Cs$_3$CuF$_6$ (C2/m) by r2SCAN meta-GGA -> E_above_hull 0.0 meV atom⁻¹, cohesive energy (E$_{coh}$) 3.67 eV/atom, crystallographic density D$_x$ 4.69 g/cc
PbFeNpO$_6$ (P$\bar{3}$1c) by r2SCAN+U -> E_above_hull 95 meV atom⁻¹, crystallographic density D$_x$ 7.42 g/cc, ΔE$_f$ with SOC -2.122 eV/atom
Na$_4$H$_2$O (Pbam) by r2SCAN meta-GGA -> E_above_hull 45 meV atom⁻¹, cohesive energy (E$_{coh}$) 2.39 eV/atom, crystallographic density D$_x$ 1.71 g/cc
K$_3$La$_3$ZrSe$_8$ (R$\bar{3}$m) by r2SCAN+rVV10 -> E_above_hull 31 meV atom⁻¹, cohesive energy (E$_{coh}$) 4.84 eV/atom, crystallographic density D$_x$ 4.28 g/cc